Simulation summary

At the rigid-ion Morse (force field) level, fluorite-type germanium dioxide shows a conventional cell volume (Z = 4) of 107.3 Å³.

At the DFT-r2SCAN level, Li₂MnPtO₆ (C2) shows a conventional cell volume (Z = 2) of 208.4 Å³.